## orthorhombic rubidium difluoroiodate in Pca21, #29
r²SCAN results
energy of the nonpolar reference structure relative to the polar phase: 98.0 meV per atom